First-principles data

Crystal & Symmetry & Method & Result \\
\hline
C$_{2}$N$_{2}$ (cyanogen) & Pbca & r2SCAN+rVV10 & net magnetic moment 0.00 μB per formula unit \\
HfTiCoIn & P4mm & DFT (PBEsol) & net moment 0.27 μB/formula unit \\